DFT results

According to r²SCAN, Er2Rh12Ge7 [P-6] (remark: 4f moments left out) has a net magnetic moment of 0.00 μB/formula unit.
According to r²SCAN, MnRhSb [P4/nmm] (remark: the magnetic order is undecided) has a magnetic moment of 0.00 μB/formula unit.
At the r²SCAN level, CaFe2Ni3 [P6/mmm] shows a total magnetic moment per formula unit of 7.5 μB.
According to vdW-DF2, bunsenite (NiO) (remark: in its own antiferromagnetic order) has a net moment per formula unit of 0.00 μB.
According to r²SCAN, Ba6Gd2Os3O18 [C2/m] (remark: the magnetic order is undecided) has a total spin moment of 0.00 μB per formula unit.
At the r²SCAN level, SrMnHf2O6 [Pmc2_1] shows a magnetic moment per formula unit of 0.00 μB.
According to r²SCAN, Co3Zn2Ga2 [R-3m] has a net moment of 0.00 μB/formula unit.
According to r²SCAN, TlTiSe2 [C2/c] (remark: another spin order may be lower) has a magnetic moment of 1.0 μB per formula unit.
According to GGA-PBEsol, Na3Fe2S4 [Cmmm] has a total magnetic moment of 0.00 μB per formula unit.
According to r2SCAN+rVV10, MgSeO4 [Cmcm] has a total magnetic moment per formula unit of 0.00 Bohr magnetons.
At the GGA-PBE level, Fe3Ni4 [C2/m] (remark: another spin order may be lower) shows a net magnetic moment of 10.42 μB/formula unit.
According to r²SCAN, ZnBeSi2N4 [I-4] has a net moment of 0.00 μB/formula unit.
At the r²SCAN level, Ir3MoO8 [Immm] shows a total magnetic moment of 0.00 μB per formula unit.
At the HSE level, BaHg2O2Cl2 [Cmmm] shows a total magnetic moment of 0.00 μB/formula unit.
According to r2SCAN+rVV10, BeMn4Se5 [I-4] has a total magnetic moment of 0.00 μB per formula unit.
According to r2SCAN+rVV10, MgCr2O4 [Fd-3m] has a magnetic moment of 0.00 μB per formula unit.